Simulation summary

With PBE, we obtain for B2 FeCo (space group Pm$\bar{3}$m) a magnetic moment per formula unit of 4.50 μB. Calculations on rhombohedral potassium niobate with HSE06 yield a total magnetic moment of 0.00 μB/formula unit. Calculations on MnNa$_2$RbO$_3$ (space group Pnma) with r²SCAN (remark: another spin order may be lower) yield a net moment of 4.00 μB per formula unit. With r²SCAN, we obtain for Ba2O4Th (space group Pbam) a net magnetic moment of 0.00 μB per formula unit. Calculations on Zr$_2$N$_3$H$_2$ (space group R$\bar{3}$m) with rev-vdW-DF2 yield a magnetic moment of 0.00 μB per formula unit. Calculations on W$_2$VYO$_8$ (space group P2/c) with r²SCAN+U yield a net magnetic moment of 4.00 μB per formula unit. With r²SCAN+rVV10, we obtain for KHTeO3 (space group P21) a total spin moment of 0.00 μB per formula unit. Calculations on MnKSe$_2$ (space group R3m) with PBE (remark: not the ground state) yield a magnetic moment of 4.0 μB/formula unit. With PBEsol+SOC, we obtain for tricobalt nitride (Co$_3$N) (space group P6$_3$22) (remark: other calculations of this phase find no net moment) a magnetic moment of 2.68 μB/formula unit. Calculations on GaNi$_5$Mn$_2$ (space group I4/mmm) with r²SCAN yield a magnetic moment of 0.00 μB/formula unit. Calculations on Pb$_2$Cs$_2$Te$_3$ (space group R32) with r²SCAN yield a total spin moment per formula unit of 0.00 μB. Calculations on LiFeF6 (space group P312) with r²SCAN+SOC (remark: another spin order may be lower) yield a magnetic moment of 3.00 μB/formula unit. With r²SCAN, we obtain for CuB3SeS3 (space group Immm) a net magnetic moment of 0.00 μB per formula unit. Calculations on YAl3C3 (space group P63/mmc) with r²SCAN yield a net moment per formula unit of 0.00 μB. With PBE+U, we obtain for VK$_3$F$_8$ (space group Cmcm) a net magnetic moment of 0.00 μB per formula unit. Calculations on Tl$_2$MnO$_4$ (space group Fd$\bar{3}$m) with r²SCAN yield a net moment of 0.00 μB/formula unit. Calculations on Ti4CrPd3 (space group P4/mmm) with r²SCAN yield a total magnetic moment of 2.95 μB/formula unit. With r²SCAN, we obtain for PdLa$_2$SiO$_6$ (space group P$\bar{1}$) a total magnetic moment of 0.00 μB per formula unit. With r²SCAN+rVV10, we obtain for BiRbS$_2$ (space group R$\bar{3}$m) a total magnetic moment of 0.00 μB/formula unit. Calculations on Fe$_5$B$_2$P (space group I4/mcm) with r²SCAN yield a total spin moment of 11.11 μB/formula unit. Calculations on Y$_2$SrO (space group R$\bar{3}$m) with r²SCANh yield a total spin moment of 0.00 μB per formula unit. Calculations on CuLaSrO$_4$ (space group I4mm) with r²SCAN yield a magnetic moment of 0.00 μB per formula unit. With r²SCAN, we obtain for ZrMgYN$_3$ (space group C2/m) a total magnetic moment of 0.00 μB/formula unit. With r²SCAN+rVV10, we obtain for CuYSe$_2$ (space group P2$_1$/c) a total spin moment per formula unit of 0.00 μB.